| crystal | space group | functional | result |
|---|---|---|---|
| Y₅Ge₃S | No. 193 | r2SCAN | nearest neighbours (Y–S) 2.72 Å; nearest neighbours (Y–Ge) 3.00 Å |
| Sr₈As₃P₂ | No. 65 | r2SCAN+rVV10 | nearest neighbours (Sr–P) 3.06 Å; nearest neighbours (Sr–As) 3.07 Å |
| SrCaCo(PO4)2 | P-1 | r2SCAN+U | nearest neighbours (P–O) 1.52 Å; nearest neighbours (Co–O) 1.99 Å; nearest neighbours (Ca–O) 2.27 Å; nearest neighbours (Sr–O) 2.54 Å |
| Eu₅In₂Sb₆ (europium indium antimonide) | No. 55 | r2SCAN+rVV10 | nearest neighbours (In–Sb) 2.83 Å; nearest neighbours (Eu–Sb) 3.22 Å |
| C₇H₁₂ClNO₃S | No. 2 | r2SCAN+rVV10 | nearest neighbours (H–O) 0.98 Å; nearest neighbours (H–N) 1.03 Å; nearest neighbours (C–H) 1.08 Å; nearest neighbours (C–O) 1.22 Å; nearest neighbours (C–C) 1.38 Å; nearest neighbours (C–S) 1.71 Å |
| Mg₄RhPt₃ intermetallic | No. 139 | r2SCAN | nearest neighbours (Mg–Pt) 2.69 Å; nearest neighbours (Mg–Rh) 2.69 Å |
| Cu₅Zn₆ intermetallic | No. 71 | r2SCAN | nearest neighbours (Cu–Zn) 2.45 Å |
| KYMgCl6 | P-31c | r2SCAN+rVV10 | nearest neighbours (Mg–Cl) 2.51 Å; nearest neighbours (Y–Cl) 2.64 Å; nearest neighbours (K–Cl) 3.08 Å |
| Na₂YMnO₄ (sodium yttrium manganese oxide) | No. 15 | r2SCAN+U | nearest neighbours (Mn–O) 1.95 Å; nearest neighbours (Y–O) 2.23 Å; nearest neighbours (Na–O) 2.29 Å |
| Na3AmBi2 | P-3m1 | r2SCAN+rVV10 | nearest neighbours (Na–Bi) 3.08 Å; nearest neighbours (Na–Na) 3.25 Å; nearest neighbours (Am–Bi) 3.40 Å |
| Rb₂LiVCl₆ (rubidium lithium vanadium chloride) | No. 12 | r2SCAN+U | nearest neighbours (V–Cl) 2.39 Å; nearest neighbours (Li–Cl) 2.53 Å; nearest neighbours (Rb–Cl) 3.52 Å |
| Ta₂WRh intermetallic | No. 123 | r2SCAN | nearest neighbours (Ta–W) 2.76 Å; nearest neighbours (Ta–Rh) 2.78 Å |
| Co₂(AsO₄)Cl | No. 11 | r2SCAN+U | nearest neighbours (As–O) 1.65 Å; nearest neighbours (Co–O) 1.94 Å; nearest neighbours (Co–Cl) 2.43 Å |
| Zr₆Fe₂N (zirconium iron nitride) | No. 14 | r2SCAN | nearest neighbours (Zr–N) 2.24 Å; nearest neighbours (Zr–Fe) 2.50 Å |
| Ir₆Zn₅Ge (iridium zinc germanide) | No. 65 | r2SCAN | nearest neighbours (Ir–Ge) 2.56 Å; nearest neighbours (Ir–Zn) 2.57 Å |
| Ag2IrO5 | C2/c | r2SCAN | nearest neighbours (Ir–O) 1.89 Å; nearest neighbours (Ag–O) 2.12 Å |